First-principles data

## V2Rh5Pt5 in C2/m, #12
DFT-r2SCAN results
cell volume: 340.1 Å³
number of formula units Z: 2

## Zr4SiSn in I422, #97
DFT-PBEsol results
volume of the unit cell: 246.7 Å³
number of atoms in the cell: 12
volume per atom: 20.56 Å³

## KBaLaI6 in Fdd2
DFT-r2SCAN results
unit cell volume (Z = 8): 4137 Å³

## Hf3Pd2 in I4/mmm, #139
MACE-MPA-0 (machine-learned potential) results
unit cell volume (10 atoms): 191.7 Å³

## ThSn2O4 in I4/mmm
DFT-HSE06 results
conventional cell volume: 237.6 Å³
number of atoms in the cell: 14

## Hf2CN in C2/m
N12 results
volume of the conventional unit cell (Z = 4): 185.0 Å³

## Ag2IrBr6 in R-3
rVV10 results
unit cell volume (hexagonal axes): 717.5 Å³
number of formula units Z: 3

## MgRh2Al2 in P4/mbm
DFT-r2SCAN results
cell volume V: 148.9 Å³
number of formula units Z: 2
volume per atom: 14.89 Å³